DFT results

Ni2InGa2 (P-3m1) by r2SCAN → B_0 126 GPa